## Fe2MnGa [Immm], (001) surface
r²SCAN results
γ_surf: 1.74 J/m2

## tetragonal Ga2Cu2Y (100) [P4/nmm], d_slab = 8.1 Å
PET-OMat-S (machine-learned potential) results
γ_surf: 1.24 J/m2

## tetragonal Zn2GeSiP4 (110) [I-4]
r²SCAN results
γ_surf: 0.94 J/m2

## tetragonal Sn2InY2 (100) [P4/mbm], d_slab = 11.6 Å
r2SCAN+D3(BJ)-ATM results
γ_surf: 0.91 J/m2